Computed values

[r2SCAN+rVV10] InGeAsS [P3m1], at 600 K: a-axis phonon thermal conductivity κph = 9.2 W/mK, lattice thermal conductivity κl in the b direction = 9.2 W/mK, c-axis lattice thermal conductivity = 1.0 W/mK
[r2SCAN+D3(BJ)] In4Ga2Se5S [P3m1], -2.4% uniaxial strain along [1-100]: orientationally averaged effective hole mass (harmonic average) = 0.286 m₀, strain energy per atom = 3.599 meV/atom, σ (uniaxial, tension positive) = -1.694 GPa
[r2SCAN+U] orthorhombic Mn2O3F [Amm2]: ρλ figure of merit along the worst transport axis = 278 ×10⁻¹⁶ Ω m², spin polarization of the current = 100 %
[r²SCAN] orthorhombic Bi4Ba3Li4 [Immm]: average volume per atom = 31 Å³/atom
[r²SCAN] (001) orthorhombic AlTaB surface [Cmcm], film thickness 7.7 Å: surface formation energy = 2.6 J/m²
[PBEsol+DMFT at 600 K with a fixed double counting] orthorhombic Sn5Fe10Nb3Ti2 [Immm], double counting: fixed, bands: pbesol, kelvin: 600: relative DMFT spectral weight of the magnetic ions at the poorer gap edge (taken as 0 for no gap or a gap set by a wide band) = 0.00 %
[r²SCAN] monoclinic SnSr2H8 [C2/m], -2% equibiaxial strain in (001): average volume per atom = 14 Å³/atom
[r²SCAN] Ti3Zn2Ga [Cmmm]: stiffness coefficient c44 = 111 GPa, stiffness coefficient c55 = 111 GPa, stiffness coefficient c66 = 79.9 GPa
[r²SCAN] tetragonal Al2Ga2Eu [I4/mmm]: 4p orbital population per Ga atom (occupied states) = 2.3, Ga 4p-band center vs. EF (occupied states) = -3.41 eV, 3p orbital population per Al atom (occupied states) = 1.9, Al 3p-band center vs. EF (occupied states) = -4.12 eV
[r2SCAN+U+rVV10] MnH2Cl6 [C2/c]: magnetic moment = 0.3 Bohr magnetons per atom
[r2SCAN+U] triclinic BiCuO5As [P-1]: Weiss constant θ = -13 K
[r²SCAN] trigonal Mg4Y2Ca3 [P-3m1]: average volume per atom = 31 Å³/atom
[r²SCAN] tetragonal Zn4Cu4Ca [I4/m]: CIE L* = 89, CIELAB red-green coordinate a* = -1, colour coordinate b* = 15, CIE 1976 a,b chroma = 15
[r2SCAN with HSE06 band edges] cubic Rh2ZnSe4 [Fd-3m], Rh vacancy, Δμ at the growth limit of lowest defect ΔHf: formation energy at the VBM for charge state -1 = 2.71 eV, formation energy at the VBM for charge state -2 = 3.90 eV, formation energy at the VBM for charge state -3 = 5.36 eV
[PET-OMat-S (machine-learned potential)] trigonal Y3As2Bi [P-3m1]: lowest optical-branch frequency at the BZ center (negative for an imaginary mode) = 77.67 cm-1
[diffusion Monte Carlo] InF3 [R-3c], on the r2SCAN structure: energy of cohesion = 4.11 eV/atom [observed: cohesive energy = 4.31 eV per atom (heats of formation)]